Simulation summary

BaAuPuS3 [No. 63]
functional: DFT (r2SCAN)
electron effective mass me* along the c direction: 4.5 m0
electron effective mass along a: 7.9 m0
b-axis electron effective mass: 30 m0

CaRhF6 [P312]
functional: DFT (r2SCAN)
electron effective mass in the ab plane: 21 m0

IrGeP [No. 31]
functional: DFT (r2SCAN)
b-axis electron effective mass: 0.37 m0
electron effective mass along a: 0.96 m0
electron effective mass me* along the c direction: 2.7 m0

NaZnInCl6 [P-31c]
functional: r2SCAN+rVV10
electron effective mass in the ab plane: 0.58 m0
electron effective mass me* along the c direction: 0.68 m0